tetragonal O3SrTi | PET-OMat-S (machine-learned potential) | unit cell volume (Z = 4): 244.7 Å³
orthorhombic barium copper silicide (BaCu2Si) (Pmmn) | r²SCAN | unit cell volume (Z = 2): 168.9 Å³
monoclinic Mg2O8Si2Sn (C2/m) | SevenNet-0 (machine-learned potential) | conventional cell volume (Z = 2): 271.9 Å³ | volume per atom: 10.46 Å³
In4GaAlAs6 (P3m1) | PET-OMAD-S (machine-learned potential) | cell volume: 317.1 Å³ | number of atoms in the cell: 12